F6 Mg1 Rh1 [R-3], (0001) face, top layer a half-occupied layer of Mg, then 3 F / r2SCAN meta-GGA / E<sub>SS</sub> − E<sub>V</sub> (filled surface states): 0.15 eV / directionally averaged tensile surface stress: -0.7 N/m
Al1 In1 Sr1 Zn2 [I4mm] / r2SCAN meta-GGA / E<sub>form</sub>: -0.30 eV/atom
Li4Sc3InTe8 [C2/m] / PET-OMAD-S (machine-learned potential) / isotropic aggregate V<sub>S</sub>: 2.121 km s⁻¹ / θ<sub>D</sub> from the mean sound velocity: 239.8 K
ScAl<sub>3</sub>(100) (Pm-3m) on NaCl(100) (Fm-3m) / r2SCAN+rVV10 with HSE06 band edges (remark: this method failed a lab check: a barrier's change between two metals on one substrate) / n-type Schottky barrier: 0.958 eV / p-type Schottky barrier: 5.73 eV
zirconium monobromide (ZrBr) [R-3m] / r2SCAN+rVV10 / magnitude of C<sub>Q</sub>(Br): 33.9 MHz / frequency of the uppermost Br NQR line: 17.0 MHz
C<sub>4</sub>H<sub>6</sub>O<sub>7</sub>Sr [P2<sub>1</sub>], (1 0 -1) face, top layer H (out of CH), then 2 O, H, H, O, C, C (out of CH) and H, from the bulk band edges / r2SCAN+rVV10 / surface electron affinity: 2.10 eV
ordered Hg<sub>0.25</sub>Cd<sub>0.75</sub>Te [I-42m], valence-band holes / HSE06 + spin-orbit coupling / Seebeck coefficient α for a doping density of 1e+18/cm³ at 600 K: 548 μV/K / Seebeck coefficient α for a doping density of 1e+19/cm³ at 600 K: 351 μV/K / Seebeck coefficient α for a doping density of 1e+20/cm³ at 600 K: 168 μV/K / Seebeck coefficient α for a doping density of 1e+21/cm³ at 600 K: 57 μV/K
Al1 Fe3 Li1 N8 Si3 [P-4] / r2SCAN meta-GGA (remark: the magnetic order is undecided) / maximum local magnetic moment: 3.34 Bohr magnetons / μ_0M_s: 0.00 T / absolute DOS spin polarization at E<sub>F</sub>: 0.00 % / energetic preference for ferromagnetism over the lowest-lying alternative ordering: -240 meV per magnetic atom
S1 Se1 Si1 [Cmmm], sulfur-site fluorine, at the allowed chemical potentials that minimize its formation energy / r2SCAN+rVV10 with HSE06 band edges / formation energy ΔE<sub>f</sub> with the Fermi level at the center of the bandgap: 1.52 eV
Bi1 La1 O2 S1 [P3m1] / r2SCAN meta-GGA (remark: signs depend on the cell's orientation) / SHG coefficient d<sub>31</sub>: 17.5 pm/V / SHG coefficient d<sub>22</sub>: 14.4 pm/V / SHG coefficient d<sub>33</sub>: 2.00 pm/V
Cs4 P2 S9 [C2/c] / r2SCAN+rVV10 / E<sub>form</sub>: -0.97 eV/atom
ScHfCu6 [Pmm2] / r2SCAN meta-GGA / interband ε<sub>2</sub> at 0.5 eV: 78 / interband ε<sub>2</sub> at 0.75 eV: 41 / interband ε<sub>2</sub> at 1 eV: 28 / interband ε<sub>2</sub> at 1.25 eV: 19 / interband ε<sub>2</sub> at 1.5 eV: 16 / interband ε<sub>2</sub> at 2 eV: 13